DFT results

Q: What does r2SCAN give for AlInO3 [P63/mmc, hexagonal]?
A: The calculated band gap is 3.04 eV.

Q: What does r2SCAN give for Ta3Mo2B6 [Cmmm]?
A: The width of hyperbolic range is 0.00 eV and the mean interband ε2 from 800 to 2500 nm is 43.

Task: estimate the r2SCAN+rVV10 result for Cmcm VB(010) on P4/nmm SnO(001) (remark: this method failed a lab check: work of separation).
Answer: work of separation 1.63 J/m²

Q: What does r2SCAN+rVV10 give for La3As4 [P21/m, monoclinic]?
A: The formation energy is -1.51 eV per atom.

Q: What does r2SCAN+rVV10 give for RuC4O4F6 [P-1, triclinic]?
A: The magnetisation is 0.064 T.

Q: What does r2SCAN give for BeSi2B2 [P63mc, hexagonal]?
A: The shear modulus is 158 GPa and the Young's modulus is 353 GPa.

Q: What does r2SCANh give for GdCdAsO [P4/nmm] (-0.8% biaxial strain in the (001) plane)?
A: The net magnetic moment is 1.75 μB per atom.

Q: What does r2SCAN give for CrKP2S7 [C2, monoclinic]?
A: The field gradient Vzz (K) is 1.33 ×10²¹ V/m², the field gradient's asymmetry (K) is 0.62, the quadrupole coupling size (K) is 1.94 MHz, the highest NQR line (K) is 1.03 MHz, the field gradient Vzz (Cr) is -0.85 ×10²¹ V/m² and the field gradient's asymmetry (Cr) is 0.02.

Task: estimate the PBEsol result for AgYTe2 [P-3m1, trigonal].
Answer: lowest optical phonon at the zone centre (negative if imaginary) 59.99 cm⁻¹

Task: estimate the r2SCAN result for NiCo2Si [Fm-3m, cubic].
Answer: density 8.01 g/cm³

Q: What does r2SCAN give for Al4SrC2N2 [P42/m, tetragonal]?
A: The density is 3.74 g/cm³, the energy above competing phases is 31 meV/atom and the cohesive energy is 5.37 eV/atom.

Q: What does r2SCAN give for Ba3Pt3Sn [Cmcm]?
A: The interband ε2 (0.5 eV) is 57, the interband ε2 (0.75 eV) is 29, the interband ε2 (1 eV) is 18, the interband ε2 (1.25 eV) is 13, the interband ε2 (1.5 eV) is 13 and the interband ε2 (2 eV) is 14.

Task: estimate the r2SCAN result for Ca3Ru [R-3m] (remark: the magnetic order is undecided).
Answer: net magnetic moment 0.01 μB per atom

Q: What does r2SCAN+rVV10 give for EuLiCs2Br6 [Fm-3m, cubic]?
A: The volume is 33.6 Å³ per atom.

Task: estimate the r2SCAN result for SrAgF4 [C2/m] (at 300 K).
Answer: lattice thermal conductivity (a) 2.9 W/(m K), lattice thermal conductivity (b) 3.0 W/(m K) and lattice thermal conductivity (c) 3.3 W/(m K)

Task: estimate the HSE06 result for W3Dy2O12 [C2/c, monoclinic] (remark: 4f levels left out).
Answer: calculated least direct gap 5.33 eV, calculated band gap with spin-orbit coupling 5.20 eV and calculated least direct gap with spin-orbit coupling 5.27 eV

Q: What does r2SCAN+U+rVV10 give for MnSr2TlCl8 [P2/m, monoclinic]?
A: The net magnetic moment is 0.00 μB per atom.

Task: estimate the r2SCAN result for LiSr3RuO6 [R-3c].
Answer: mean on site force constant (Li) 32 N/m, mean on site force constant (Sr) 129 N/m, mean on site force constant (Ru) 572 N/m and mean on site force constant (O) 160 N/m

Q: What does r2SCAN give for BaGaB4O8(OH)·H2O [C2/c, monoclinic]?
A: The calculated band gap is 5.87 eV.

Task: estimate the rev-vdW-DF2 result for NbPt2Ni [I4/mmm] (on the lattice of HfPt2Ni).
Answer: net magnetic moment 0.00 μB per atom

Task: estimate the r2SCAN result for NaAlSnO4 [I-4].
Answer: lowest optical phonon at the zone centre (negative if imaginary) 140.5 cm⁻¹

Task: estimate the r2SCAN+rVV10 result for a film of hexagonal BN(0001) on Ir(111) (remark: this method missed its lab check).
Answer: electronic permittivity of the film along the normal 2.73

Task: estimate the r2SCAN+rVV10 result for Ag2S [P21212, orthorhombic].
Answer: energy above hull 29 meV/atom, cohesive energy 3.22 eV/atom and density 6.81 g/cm³
When Ag2S (P21/c) is measured, the cohesive energy is 3.03 eV per atom (heats of formation). When Ag2S (acanthite, III, monoclinic, P21/c) is measured, the density is 7.248 g/cm³ (298 K, X-ray density).

Task: estimate the r2SCAN result for Ga3Lu [Pm-3m, cubic].
Answer: elastic constant (C11) 131 GPa, elastic constant (C12) 50.4 GPa and elastic constant (C44) 40.5 GPa

Task: estimate the r2SCAN result for RuZr3Sc3Te2 [P-62m, hexagonal].
Answer: electrons per atom (filled shells, Sc 3d) 1.9, band centre from the Fermi level (filled shells, Sc 3d) -1.88 eV, electrons per atom (filled shells, Zr 4d) 3.3, band centre from the Fermi level (filled shells, Zr 4d) -1.96 eV, electrons per atom (filled shells, Ru 4d) 7.5 and band centre from the Fermi level (filled shells, Ru 4d) -2.58 eV

Q: What does r2SCAN give for KCuZrS3 [Cmcm] (at 300 K)?
A: The median free path (heat carriers) is 12 nm, the median speed (heat carriers) is 2.6 km/s and the median lifetime (heat carriers) is 5.5 ps.

Task: estimate the r2SCAN+rVV10 result for C12H18Cd3N12O2S4 [P-1].
Answer: energy above hull 223 meV/atom, cohesive energy 4.36 eV/atom and density 2.41 g/cm³

Task: estimate the r2SCAN+rVV10 result for Y6CrSb2 [P-62m].
Answer: net magnetic moment 0.08 μB per atom

Task: estimate the r2SCAN+D3(BJ) result for Sb substituting for Te in HfVS2Te2 [P2/m] (1 in 8).
Answer: lattice constant a 6.274 Å, lattice constant b 3.547 Å, lattice constant c 6.478 Å, mean distance from the doped site to its 3 nearest neighbours 2.937 Å and change in volume per atom -0.558 %

Q: What does r2SCAN give for Rh3Cr2 [Cmcm, orthorhombic]?
A: The density is 10.12 g/cm³, the energy above competing phases is 39 meV/atom, the cohesive energy is 4.77 eV/atom and the states at Fermi level is 0.94 per eV per atom.

Q: What does r2SCAN give for Rh7Sb [Fm-3m, cubic]?
A: The plasma frequency is 5.61 eV, the rms Fermi velocity is 4.01 ×10⁵ m/s and the resistivity times mean free path is 6.90 ×10⁻¹⁶ Ω m².

Task: estimate the LDA result for Al2ZnO4 spinel (+3% [001]/[110] shear strain).
Answer: hole mass (harmonic mean over directions) 0.917 m_e